crystal & symmetry & theory & result \\
\hline
C₂H₇AgN₆O & P2₁/c & r²SCAN+rVV10 & hole effective mass along a direction 12° from [101] 0.93 m0; hole effective mass along a direction 10° from [101̄] 1.3 m0 \\
NiCa₂N₂ & I4/mmm & r2SCAN & in-plane (ab) hole effective mass 1.3 m0; mh* (∥ c) 0.72 m0 \\
stannite CdCu₂GeTe₄ & - & r²SCAN+rVV10 & in-plane (ab) hole effective mass 0.49 m0; mh* (∥ c) 0.46 m0 \\
C₂₀H₂₄Br₂N₈O₆S₂ & P1̄ & r²SCAN+rVV10 & hole effective mass along the a axis 14 m0 \\